formula	symmetry	functional	result
EuHg2In	Fm-3m	r2SCAN meta-GGA	5s orbital population per In atom (occupied states) 1.4; In 5s-band center vs. E_F (occupied states) -5.31 eV; 5p orbital population per In atom (occupied states) 2.6; In 5p-band center vs. E_F (occupied states) -2.50 eV
Sc3NTe3	P21/c, no. 14	r2SCAN meta-GGA	5p orbital population per Te atom (occupied states) 4.7; mean energy of the filled tellurium 5p states measured from the valence band edge -2.55 eV